First-principles data

Task: estimate the DFT (PBEsol) result for NaRhSe2 [R-3m].
Answer: cell volume V (hexagonal axes) 241.7 Å³ and number of atoms in the cell 12

Q: What does rMS-RPBEl give for cubic MgMnCuPt [F-43m] (remark: not the ground state)?
A: The cell volume V (16 atoms) is 237.3 Å³.